manganese chromium oxide (MnCr2O8) (P-3), temp. 600 K / r2SCAN+U+rVV10 / 50% quantile of the κL-weighted phonon frequency distribution: 61 cm^-1 / 90% quantile of the κL-weighted phonon frequency distribution: 262 cm^-1
lanthanum magnesium nickel nitride (LaMgNiN3) (Pmmn) / DFT-r2SCAN / magnetic moment per atom: 0.34 μB per atom